Calculated properties

PBE gives DyFe3Al2 [P6/mmm] a unit-cell volume (18 atoms) of 278.3 Å³.